Calculations on Ca6TiO8 (Fm-3m) with r²SCAN, harmonic yield an upper edge divided by lower edge of the lowest-frequency gap in the r2SCAN phonon spectrum (set to 1 without a gap) of 1, a r2SCAN zero-point vibrational energy of 59.7 meV atom⁻¹ and a phonon entropy at 298 K calculated with r2SCAN of 280 J/(mol K). With r²SCAN, harmonic, we obtain for CaZrV2O8 (I-4m2, tetragonal) an upper edge divided by lower edge of the lowest-frequency gap in the r2SCAN phonon spectrum (set to 1 without a gap) of 1.06, a r2SCAN zero-point vibrational energy of 74.0 meV atom⁻¹ and a phonon entropy at 298 K calculated with r2SCAN of 221 J/(mol K). Calculations on Ir2Ga2Si (Pbcn) with r²SCAN, harmonic yield an upper edge divided by lower edge of the lowest-frequency gap in the r2SCAN phonon spectrum (set to 1 without a gap) of 1.1, a r2SCAN zero-point vibrational energy of 34.9 meV atom⁻¹ and a phonon entropy at 298 K calculated with r2SCAN of 159.5 J/(mol K). With r²SCAN, harmonic, we obtain for Zn3TeO6 (R3, rhombohedral) an upper edge divided by lower edge of the lowest-frequency gap in the r2SCAN phonon spectrum (set to 1 without a gap) of 1.06, a r2SCAN zero-point vibrational energy of 64.8 meV atom⁻¹ and a phonon entropy at 298 K calculated with r2SCAN of 202 J/(mol K). Calculations on Y2Ru (I4/mcm, tetragonal) with r²SCAN, harmonic yield an upper edge divided by lower edge of the lowest-frequency gap in the r2SCAN phonon spectrum (set to 1 without a gap) of 1, a r2SCAN zero-point vibrational energy of 21.5 meV atom⁻¹ and a phonon entropy at 298 K calculated with r2SCAN of 125.1 J/(mol K). Calculations on TiP-type HfAs with r²SCAN, harmonic yield an upper edge divided by lower edge of the lowest-frequency gap in the r2SCAN phonon spectrum (set to 1 without a gap) of 1.17, a r2SCAN zero-point vibrational energy of 29.2 meV atom⁻¹ and a phonon entropy at 298 K calculated with r2SCAN of 70.8 J/(mol K). Calculations on ZnCoSe2 (P-4m2) with harmonic phonons (r²SCAN, with PBEsol+U's Born charges) yield an upper edge divided by lower edge of the lowest-frequency gap in the r2SCAN phonon spectrum (set to 1 without a gap) of 1, a r2SCAN zero-point vibrational energy of 30.3 meV atom⁻¹, a phonon entropy at 298 K calculated with r2SCAN of 138.8 J/(mol K) and a harmonic heat capacity C_V at 298 K (r2SCAN) of 94.0 J/(mol K). Calculations on SrGa2S4 (Cccm, orthorhombic) with r²SCAN+rVV10, harmonic yield an upper edge divided by lower edge of the lowest-frequency gap in the r2SCAN phonon spectrum (set to 1 without a gap) of 1.2, a r2SCAN zero-point vibrational energy of 39.3 meV atom⁻¹ and a phonon entropy at 298 K calculated with r2SCAN of 209.3 J/(mol K).